r2SCAN+U gives Rb7Na4LiCe4F24 (space group P1) a unit cell volume of 733.6 Å³ and a number of formula units Z of 1.